| Compound | Symmetry | Method | Result |
|---|---|---|---|
| Pd₂AuCu₂ | C2/m | r2SCAN | unit-cell volume 141.5 Å³; number of atoms in the cell 10 |
| ZnSiO₃ | Cm | PBE | volume of the conventional unit cell 218.8 Å³; number of atoms in the cell 20; volume per atom 10.94 Å³ |
| BaPdZn₂Si | I4mm | SCAN+rVV10 | unit cell volume (10 atoms) 202.2 Å³ |
| BaMg₂AgZn | I4mm | vdW-DF | unit cell volume (10 atoms) 278.7 Å³ |
| Au₄Ga₄TeSe₇ | Pm | PBEsol | volume of the unit cell 422.4 Å³; number of formula units Z 1; volume per atom 26.40 Å³ |
| BaRuO₅ | R32 | r2SCAN+rVV10 | volume of the conventional unit cell (hexagonal axes) 298.6 Å³; number of formula units Z 3; volume per atom 14.22 Å³ |
| CsCl-type SrO | - | AM05 | cell volume 29.45 Å³; number of formula units Z 1 |
| Zn₅HgSe₃Te₃ | P3m1 | PBEsol | unit cell volume (12 atoms) 314.8 Å³ |